Calculated properties

crystal, symmetry, case, method, remark, result
TaW/a-ZrO2 interface, -, -, r²SCAN, a learned potential made the glass, vacuum WF of the gate electrode with the dielectric removed 4.089 eV; W_sep (unrelaxed) 3.449 J m⁻²
Mn3W(PO4)6, No. 146, -, r2SCAN+U shifted to the HSE06 gap, -, long-wavelength refractive index 1.99; high-frequency dielectric constant 3.95; n(589 nm) 2.09; optical anisotropy Δn in the long-wavelength limit 0.010; birefringence at 589 nm 0.012; Vd 11
Rb3Sc2Cl9 (rubidium scandium chloride), No. 167, "(11-20) surface, Rb2Cl2-terminated, with RbCl beneath, from the bulk band edges", HSE, -, surface ionization potential (IP) 7.24 eV
Zn4AsNI2, No. 82, -, r²SCAN, -, minimum Zn–N interatomic distance 1.92 angstrom; minimum Zn–As interatomic distance 2.36 angstrom; minimum Zn–I interatomic distance 2.92 angstrom
Pb3MnCl8 (lead manganese chloride), No. 21, -, r2SCAN+U+rVV10, -, electron density-of-states effective mass 0.63 m_0; conduction band effective density of states Nc at 300 K 1.3e+19 per cm³; E(next same-spin CB) − E(lowest CB) 0.16 eV; energy offset to the CBM of the other spin channel 0.00 eV; mh* 0.49 m_0; DOS effective mass m*_DOS (holes) 0.69 m_0
SnGeO4, No. 65, "O monovacancy (V(O)), site 4i at 0 0.32 0", DD-RSH-CAM, further charges may be stable, (2+/0) charge transition level above the VBM 3.84 eV; (2+/0) charge transition level below the CBM 0.43 eV
C4H10N4Na2O7, P-1, -, r2SCAN+rVV10, -, conduction-band effective mass 11.00 m_0
Zr3Fe5Co3Al intermetallic, No. 160, -, r²SCAN, -, highest magnetic moment on any atom 2.55 μ_B; μ_0M_s 0.91 T; absolute DOS spin polarization at EF 23 %; energy change from FM to the most stable non-FM ordering 25 meV per magnetic atom